According to PBEsol, GeTe2 [I-42d] has a conventional cell volume of 381.8 Å³, a number of atoms in the cell of 12 and a volume per atom of 31.82 Å³. According to PBEsol, CSn3 [Pmmn, No. 59] has a unit-cell volume (8 atoms) of 195.7 Å³.